{"compound": "BaIn2SiS6", "space_group": "P1", "method": "r²SCAN+rVV10", "formation energy [eV/atom]": -1.2}
{"compound": "Sn3Si2CGe4", "space_group": "Imm2", "method": "PET-OMat-S (machine-learned potential)", "formation energy [eV/atom]": 0.2}
{"compound": "KBiS2", "space_group": "P63/mmc", "method": "r²SCAN+rVV10", "formation energy [eV/atom]": -0.9}
{"compound": "Al2Ga2P3N", "space_group": "Cm", "system": "2 + 2 superlattice", "method": "LDA", "formation energy [eV/atom]": -0.5}
{"compound": "Mn2RuRh3Ge2", "space_group": "P4/nmm", "method": "r²SCAN", "formation energy [eV/atom]": -0.5}
{"compound": "α-K2TaF7", "method": "r²SCAN", "formation energy [eV/atom]": -3.5}
{"compound": "Sn2SiO4", "space_group": "C2/c", "method": "r²SCAN+rVV10", "formation energy [eV/atom]": -2.1}
{"compound": "ordered K0.5Na0.5Bi", "space_group": "P4/mmm", "method": "r²SCAN+rVV10", "formation energy [eV/atom]": -0.4}
{"compound": "Pt2CuAl", "space_group": "P4/mmm", "method": "optB88-vdW", "remark": "doubtful: it includes the strain energy of another functional's geometry", "formation energy [eV/atom]": -0.7}
{"compound": "SrLuO2F", "space_group": "P-3m1", "method": "r²SCAN", "formation energy [eV/atom]": -3.7}
{"compound": "YTiCoSn", "space_group": "F-43m", "method": "r²SCAN", "formation energy [eV/atom]": 0.1}
{"compound": "KCuZrS3", "space_group": "Cmcm", "method": "r²SCAN", "formation energy [eV/atom]": -1.5}
{"compound": "Pb2OF2", "space_group": "P42/nmc", "method": "r²SCAN", "formation energy [eV/atom]": -2.0}
{"compound": "CoPdAs", "space_group": "P4/nmm", "method": "r²SCAN", "formation energy [eV/atom]": -0.3}
{"compound": "Li2Zr(CN2)3", "space_group": "R-3c", "method": "r²SCAN+D4", "formation energy [eV/atom]": -0.7}
{"compound": "SiBiPo3", "space_group": "R-3", "method": "r²SCAN+rVV10", "formation energy [eV/atom]": -0.1}